First-principles data

HSE06 gives CsLiZrBr<sub>6</sub> in P-31c, No. 163 a calculated band gap of 4.10 eV. LDA gives RbCuWO<sub>4</sub> in I-4, No. 82 (+1.5% (001) biaxial strain) a calculated band gap of 1.69 eV. r²SCAN+U gives Cu<sub>2</sub>Fe<sub>3</sub>Sn(PO<sub>4</sub>)<sub>6</sub> in P1, No. 1 an other spins edge below the valence band top of 0.01 eV and an other spins edge above the conduction band bottom of 1.99 eV. r²SCAN+rVV10 gives SrPd<sub>2</sub>Bi<sub>2</sub> in P2<sub>1</sub>/m, No. 11 a plasma frequency of 3.95 eV, a rms Fermi velocity of 5.93 ×10⁵ m/s, a resistivity times mean free path of 19.9 ×10⁻¹⁶ Ω m², a lowest plasma frequency of 2.85 eV, a highest plasma frequency of 4.40 eV and a resistivity times mean free path along best axis of 16.0 ×10⁻¹⁶ Ω m². PBEsol gives Ca<sub>2</sub>SbF in Pmmn, No. 59 a lowest optical phonon at the zone centre (negative if imaginary) of 57.27 cm⁻¹. r2SCAN gives Ca2Ir in C2/m a mean interband ε2 from 800 to 2500 nm of 23. r²SCAN+rVV10 gives C<sub>17</sub>H<sub>13</sub>CoN<sub>2</sub>Se<sub>2</sub> in P-1, No. 2 an energy above hull of 248 meV/atom, a cohesive energy of 5.11 eV/atom and a density of 2.08 g/cm³. r2SCAN gives Pd<sub>5</sub>PbSb in P4/mmm, No. 123 a mean Bader basin volume (Pd) of 17.7 Å³, a mean Bader basin volume (Pb) of 18.3 Å³ and a mean Bader basin volume (Sb) of 18.3 Å³. r2SCAN gives Al2W3O12 in Pbcn a nearest neighbours (W–O) of 1.77 Å and a nearest neighbours (Al–O) of 1.86 Å. r2SCAN predicts that SnGeMoO<sub>6</sub> in P4<sub>2</sub>nm, No. 102 has a calculated least direct gap of 0.60 eV and a calculated band gap with spin-orbit coupling of 0.52 eV. r²SCAN+rVV10 with HSE06 band edges gives Hg on the Cs site (Hg<sub>Cs</sub>) in CsLiHgTe<sub>2</sub> in I-4m2, No. 119 (at the chemical potential limit most favorable to the defect) (remark: further charges may be stable) a formation energy with Fermi level in mid gap of 0.59 eV. the study of a defect (r²SCAN, against HSE06's band edges) predicts that B on Si's site in KSi2P3 in C2/c has a defect's formation energy in mid-gap, under the growth that favours it of 1.33 eV. r2SCAN gives Ba<sub>2</sub>NiZn<sub>2</sub> in R-3m, No. 166 an electrons per atom (filled shells, Ba 5p) of 6.0, a band centre from the Fermi level (filled shells, Ba 5p) of -14.49 eV, an electrons per atom (filled shells, Ni 3d) of 9.1, a band centre from the Fermi level (filled shells, Ni 3d) of -1.47 eV, an electrons per atom (filled shells, Zn 3d) of 10 and a band centre from the Fermi level (filled shells, Zn 3d) of -7.36 eV. r²SCANh+SOC gives CuHg<sub>2</sub>AlS<sub>4</sub> in I-42m, No. 121 (lattice fixed to that of CuHg<sub>2</sub>AlSe<sub>4</sub>) a calculated smallest direct gap of 0.769 eV. r2SCAN predicts that CaLaNi in I4mm has a resistivity from phonons at 300 K (in the basal plane) of 56.17 μΩ cm, a resistivity from phonons at 300 K (along c) of 90.09 μΩ cm, an electron-phonon coupling constant λ of 0.634 and an electrons' mean free path at 300 K of 2.632 nm. r2SCAN gives the 193Ir nuclear gamma resonance (NGR) spectrum of Ca<sub>2</sub>RhIr<sub>3</sub>Ga<sub>4</sub> in P-4m2, No. 115 a mean isomer shift against Ir metal of 0.75 mm/s. r²SCAN with HSE06 band edges predicts that Co on Rh's site in RhSbS3 in Pnma has a zero phonon line (hole capture at charge -1) of 1.00 eV, a relaxation energy (hole capture at charge -1) of 0.26 eV, a mean phonon energy (hole capture at charge -1) of 26 meV, a lower bound on the Huang Rhys factor (hole capture at charge -1) of 9.9, a classical barrier to nonradiative capture (hole capture at charge -1) of 0.53 eV and an emission peak if radiative (hole capture at charge -1) of 0.74 eV. r2SCAN gives Y6Co2Au in Immm a states at the Fermi level per eV per atom of its element (Y 4d) of 0.88, a states at the Fermi level per eV per atom of its element (Co 3d) of 0.58 and a states at the Fermi level per eV per atom of its element (Au 5d) of 0.10. r2SCAN gives YPd<sub>2</sub>Ga in P6<sub>3</sub>/mmc, No. 194 a states at the Fermi level of 0.53 per eV per atom. r²SCAN + SOC predicts that holes in SrZrV<sub>2</sub>O<sub>8</sub> in C2/m, No. 12 has a highest power factor over relaxation time (300 K) of 8.9 ×10¹⁰ W/(m K² s), a highest power factor over relaxation time (600 K) of 23 ×10¹⁰ W/(m K² s) and a highest power factor over relaxation time (900 K) of 28 ×10¹⁰ W/(m K² s). r²SCAN+rVV10 gives La<sub>4</sub>PtTe<sub>2</sub>S in P2/m, No. 10 (remark: metallic, and in good metals electrons carry most of the heat) a bulk over shear modulus of 2.24, a longitudinal sound speed of 3.81 km/s, a transverse sound speed of 2.02 km/s, a mean sound speed of 2.25 km/s, a Debye temperature of 215 K and a minimum lattice thermal conductivity of 0.45 W/(m K). r2SCAN gives SrLu<sub>2</sub>O<sub>4</sub> in Pnma, No. 62 an electron mass (along b) of 0.46 m_e, an electron mass (along c) of 0.79 m_e and an electron mass (along a) of 1.2 m_e. r²SCAN+rVV10 gives the (0001) surface of Sb8S3 in R-3m a surface energy of 0.22 J/m². HSE06 + SOC predicts that the junction between GaN and Al<sub>x</sub>Ga<sub>1−x</sub>N (x = 0.3125) on a (0001) GaN substrate (remark: this method failed a lab check: barrier for holes) has a hole barrier from the first layer into the second of 0.241 eV.